DFT results

Formula, Symmetry, Method, "Electrons per atom (filled shells, Sb 5s)", "Band centre from the Fermi level (filled shells, Sb 5s) [eV]", "Electrons per atom (filled shells, Sb 5p)", "Band centre from the Fermi level (filled shells, Sb 5p) [eV]"
Sr₃Mg₂Sb₄, C2/m, r2SCAN+rVV10, 1.8, -8.90, 4.7, -1.99